| Formula | Space group | Theory | CIELAB lightness L* | a* coordinate in CIELAB color space | CIELAB yellow-blue coordinate b* | Chroma C* |
|---|---|---|---|---|---|---|
| W5MoCr4 | #123 | r2SCAN meta-GGA | 80 | -1 | -1 | 1 |